1. NbYC₂ (Pnma): r²SCAN volume-normalised absorption cross-section of a small spherical particle in water over 400–700 nm 15 μm²/μm³, volume-normalised absorption cross-section of a small spherical particle in water over 700–1350 nm 5.8 μm²/μm³
2. MgLaPd2Al (I-4m2): PET-OMat-S (machine-learned potential) lowest optical-branch frequency at the BZ center (negative for an imaginary mode) 76.03 cm⁻¹
3. Sn₂V (Fddd): r²SCAN average phonon frequency of the V atoms 208 cm⁻¹, average phonon frequency of the Sn atoms 105 cm⁻¹
4. monoclinic ZrO₂ (P2₁/c), Si-Ti pair (Si_Zr–Ti_Zr): HSE (remark: some electrons of Si_Zr–Ti_Zr(-3) may be the host's own; another spin is within 0.1 eV) total magnetisation (charge state -3) 1 μB